{"compound": "trigonal HgCu₃S₃Te", "space_group": "P3m1, trigonal", "method": "MACE-MPA-0 (machine-learned potential)", "lowest optical phonon at the zone centre (negative if imaginary) [cm⁻¹]": 27.92}
{"compound": "tetragonal Ca₂InSn", "space_group": "P4/mmm, tetragonal", "method": "HSE12s", "lowest optical phonon at the zone centre (negative if imaginary) [cm⁻¹]": 39.87}
{"compound": "tetragonal BaCoPtP₂", "space_group": "I4̄m2, tetragonal", "method": "DFT-PBEsol", "lowest optical phonon at the zone centre (negative if imaginary) [cm⁻¹]": 80.18}
{"compound": "orthorhombic ZrW₃B₄", "space_group": "Pmm2, orthorhombic", "method": "DFT-PBEsol", "lowest optical phonon at the zone centre (negative if imaginary) [cm⁻¹]": 118.4, "electron-phonon coupling constant λ": 0.513, "electrons' mean free path at 300 K [nm]": 6.247}
{"compound": "triclinic C₅H₃ClN₂O₂", "space_group": "P1, triclinic", "method": "rVV10", "lowest optical phonon at the zone centre (negative if imaginary) [cm⁻¹]": 62.97}
{"compound": "triclinic Zn₃V₂O₈", "space_group": "P1̄, triclinic", "system": "at 10 GPa", "method": "DFT-PBEsol", "remark": "doubtful: the cell isn't fully relaxed", "lowest optical phonon at the zone centre (negative if imaginary) [cm⁻¹]": -73.85}
{"compound": "AuCNS", "space_group": "R3m", "method": "DFT-PBEsol", "lowest optical phonon at the zone centre (negative if imaginary) [cm⁻¹]": -69.57, "mean electronic relative permittivity": 5.400, "long-wavelength refractive index (mean over directions)": 2.324}
{"compound": "InGa6As5Sb2", "space_group": "Imm2", "system": "-1% biaxial strain in the (001) plane", "method": "DFT-PBEsol", "lowest optical phonon at the zone centre (negative if imaginary) [cm⁻¹]": 30.55}
{"compound": "tetragonal Mg₂ScSn", "space_group": "P4/mmm, tetragonal", "method": "DFT-PBEsol", "lowest optical phonon at the zone centre (negative if imaginary) [cm⁻¹]": 143.1, "resistivity from phonons at 300 K (in the basal plane) [μΩ cm]": 9.520, "resistivity from phonons at 300 K (along c) [μΩ cm]": 11.77, "electron-phonon coupling constant λ": 0.161, "electrons' mean free path at 300 K [nm]": 17.08}
{"compound": "tetragonal SrLa₂AlO", "space_group": "P4/mmm, tetragonal", "method": "DFT-HSE06", "lowest optical phonon at the zone centre (negative if imaginary) [cm⁻¹]": 80.28}
{"compound": "orthorhombic ScYN₂", "space_group": "Cmmm, orthorhombic", "method": "PET-OMAD-S (machine-learned potential)", "lowest optical phonon at the zone centre (negative if imaginary) [cm⁻¹]": 73.32}
{"compound": "rhombohedral Cd₂Zn₄S₅Se", "space_group": "R3m, rhombohedral", "method": "DFT-r2SCAN", "lowest optical phonon at the zone centre (negative if imaginary) [cm⁻¹]": 28.93}